compound, observed, theory, remark, result
defect chalcopyrite ZnAl2Se4 (001) on top of monoclinic Bi2In4S9 (100), -, r2SCAN+rVV10 with HSE06 band edges, -, VBO (ZnAl2Se4 relative to Bi2In4S9) 0.97 eV; CBO (ZnAl2Se4 relative to Bi2In4S9) 1.89 eV
tetragonal Ba2CaWO6 (110) on top of orthorhombic Rh2S3 (100), -, r2SCAN+rVV10 with HSE06 band edges, -, VBO (Ba2CaWO6 relative to Rh2S3) -2.18 eV; CBO (Ba2CaWO6 relative to Rh2S3) 0.92 eV
"F-43m InAs(100) on F-43m GaSb(100), fit 2", the interface of GaSb with InAs: valence band offset = 0.51 eV (in size), r2SCAN+rVV10, -, VBO (InAs relative to GaSb) -0.60 eV
F-43m GaAs(110) on P63/mmc WS2(0001), -, r2SCAN+rVV10 with HSE06 band edges, -, VBO (GaAs relative to WS2) 0.274 eV; CBO (GaAs relative to WS2) 0.0761 eV
cubic Ge (110) on top of orthorhombic GdScO3 (001), -, r2SCAN+rVV10 with HSE06 band edges, 4f levels left out, VBO (Ge relative to GdScO3) 3.36 eV; CBO (Ge relative to GdScO3) -2.26 eV
antiferroelectric PbZrO3 (001) on top of cubic SrZrO3 (100), -, r2SCAN+rVV10 with HSE06 band edges, -, VBO (PbZrO3 relative to SrZrO3) 0.733 eV; CBO (PbZrO3 relative to SrZrO3) -0.582 eV
tetragonal Na3PaF8 (110) on top of monoclinic Cu2SnS3 (010), -, r2SCAN+rVV10 with HSE06 band edges, -, VBO (Na3PaF8 relative to Cu2SnS3) -4.45 eV; CBO (Na3PaF8 relative to Cu2SnS3) 1.25 eV
cubic IrP3 (110) on top of cubic Li2S (110), -, r2SCAN+rVV10 with HSE06 band edges, -, VBO (IrP3 relative to Li2S) 3.11 eV; CBO (IrP3 relative to Li2S) -0.52 eV
rhombohedral RbIO3 (11-20) on top of tetragonal InGaSb2 (100) [zincblende (110)], -, r2SCAN+rVV10 with HSE06 band edges, -, VBO (RbIO3 relative to InGaSb2) -3.55 eV; CBO (RbIO3 relative to InGaSb2) -0.07 eV
P42/mnm SnO2(100) on I41/amd TiO2(101), -, r2SCAN+rVV10 with HSE06 band edges, -, VBO (SnO2 relative to TiO2) 0.401 eV; CBO (SnO2 relative to TiO2) -0.339 eV
trigonal SiO2 (10-10) on top of pyroxene-type BiGaO3 (010), -, r2SCAN+rVV10 with HSE06 band edges, -, VBO (SiO2 relative to BiGaO3) -1.64 eV; CBO (SiO2 relative to BiGaO3) 3.29 eV
R-3m NiCl2(0001) on R-3 CrCl3(0001), -, r2SCAN+rVV10 with HSE06 band edges, -, VBO (NiCl2 relative to CrCl3) 0.203 eV; CBO (NiCl2 relative to CrCl3) 0.525 eV
cubic Na2S (110) on top of orthorhombic GeS (001), -, r2SCAN+rVV10 with HSE06 band edges, -, VBO (Na2S relative to GeS) -1.28 eV; CBO (Na2S relative to GeS) 0.62 eV
tetragonal ZnSnAs2 (110) on top of tetragonal CuInSe2 (110), -, r2SCAN+rVV10 with dielectric-dependent hybrid r2SCAN band edges, not checked against measurements, VBO (ZnSnAs2 relative to CuInSe2) 0.33 eV; CBO (ZnSnAs2 relative to CuInSe2) 0.18 eV
orthorhombic Ag2BaSnSe4 (010) on top of rhombohedral Ba2NF (0001), -, r2SCAN+rVV10 with HSE06 band edges, -, VBO (Ag2BaSnSe4 relative to Ba2NF) -0.235 eV; CBO (Ag2BaSnSe4 relative to Ba2NF) -1.20 eV
rhombohedral AlF3 (10-14) on top of cubic CdS (110), -, r2SCAN+rVV10 with HSE06 band edges, -, VBO (AlF3 relative to CdS) -5.27 eV; CBO (AlF3 relative to CdS) 3.36 eV
tetragonal ZnSnP2 (110) on top of tetragonal AlGaAs2 (100) [zincblende (110)], -, HSE06, not checked against measurements, VBO (ZnSnP2 relative to AlGaAs2) -0.09 eV; CBO (ZnSnP2 relative to AlGaAs2) -0.13 eV
P21/c La2SiO5(10-1) on P4/nmm LaCuOSe(102), -, r2SCAN+rVV10 with HSE06 band edges, -, VBO (La2SiO5 relative to LaCuOSe) -2.66 eV; CBO (La2SiO5 relative to LaCuOSe) 0.96 eV
chalcopyrite CaGeN2 (001) on top of hexagonal GaN (11-20), -, r2SCAN+rVV10 with HSE06 band edges, -, VBO (CaGeN2 relative to GaN) -0.78 eV; CBO (CaGeN2 relative to GaN) 0.03 eV
P21/c Ca3WO6(010) on F-43m SiGe(110), -, r2SCAN+rVV10 with HSE06 band edges, -, VBO (Ca3WO6 relative to SiGe) -4.16 eV; CBO (Ca3WO6 relative to SiGe) -0.547 eV
"F-43m ZnSe(100) on P-4m2 AlInP2(001) [zincblende (100)], fit 4", -, r2SCAN+rVV10, not checked against measurements, VBO (ZnSe relative to AlInP2) 0.16 eV; CBO (ZnSe relative to AlInP2) 0.13 eV
trigonal Pd3P2S8 (0001) on top of hexagonal BeO (10-10), -, r2SCAN+rVV10 with HSE06 band edges, -, VBO (Pd3P2S8 relative to BeO) 1.42 eV; CBO (Pd3P2S8 relative to BeO) -5.66 eV
TiO2 (100) [P4_2/mnm] on top of orthorhombic AlTaO4 (010), -, r2SCAN+rVV10 with HSE06 band edges, -, VBO (TiO2 relative to AlTaO4) 0.0985 eV; CBO (TiO2 relative to AlTaO4) -1.51 eV
tetragonal Ca4Sb2O (001) on top of cubic CaO (100), -, r2SCAN+rVV10 with HSE06 band edges, -, VBO (Ca4Sb2O relative to CaO) 2.62 eV; CBO (Ca4Sb2O relative to CaO) -1.33 eV
P63/mmc Zr2N2S(0001) on F-43m InSb(111)A, -, r2SCAN+rVV10 with HSE06 band edges, -, VBO (Zr2N2S relative to InSb) -1.41 eV; CBO (Zr2N2S relative to InSb) -0.0665 eV
cubic AlAs (110) on top of rhombohedral GeTe (11-20), -, r2SCAN+rVV10 with HSE06 band edges, -, VBO (AlAs relative to GeTe) -0.85 eV; CBO (AlAs relative to GeTe) 0.43 eV
orthorhombic ScAlO3 (001) on top of chalcopyrite CaGeN2 (100), -, r2SCAN+rVV10 with HSE06 band edges, -, VBO (ScAlO3 relative to CaGeN2) -1.81 eV; CBO (ScAlO3 relative to CaGeN2) 0.712 eV
tetragonal XeF2 (101) on top of cubic Xe (100), -, r2SCAN+rVV10 with HSE06 band edges, -, VBO (XeF2 relative to Xe) -0.406 eV; CBO (XeF2 relative to Xe) -3.50 eV
Fd-3m CoAl2O4(110) on F-43m GaAs(110), -, r2SCAN+rVV10 with HSE06 band edges, -, VBO (CoAl2O4 relative to GaAs) -2.22 eV; CBO (CoAl2O4 relative to GaAs) 1.56 eV
cubic Si (110) on top of cubic GaAs (110), "the interface of Si with GaAs: valence band offset = 0.05 eV (Si's edge is the higher, photoemission)", HSE06, -, VBO (Si relative to GaAs) -0.27 eV
"F-43m GaSb(100) on I-42d ZnSnAs2(100), fit 3", -, r2SCAN+rVV10, not checked against measurements, VBO (GaSb relative to ZnSnAs2) 0.29 eV; CBO (GaSb relative to ZnSnAs2) 0.31 eV
monoclinic LaNbO4 (110) on top of tetragonal Ba2OTe (001), -, r2SCAN+rVV10 with HSE06 band edges, -, VBO (LaNbO4 relative to Ba2OTe) -2.23 eV; CBO (LaNbO4 relative to Ba2OTe) 0.617 eV